Computed values

formula	symmetry	functional	formation energy [eV/atom]	observed
CsEr6CI12	R-3	HSE06 hybrid DFT	-1.44	-
orthorhombic Ca2AgZn5	Cmcm	r2SCAN meta-GGA	-0.26	-
HgUCl4	C2/c	r2SCAN+rVV10	-1.70	-
CuSeO4	C2221	r2SCAN meta-GGA	-0.64	CuSeO4 (phase not stated): formation enthalpy = -114.36 kcal/mol, or -0.82652 eV/atom (298 K)